Computed values

r²SCAN+rVV10 gives C₆H₁₀Cl₂N₄ (P2₁/c, #14) a me* of 1.80 m_e.
r²SCAN+U predicts that CrWO4 (Cmmm) has a me* of 0.68 m_e.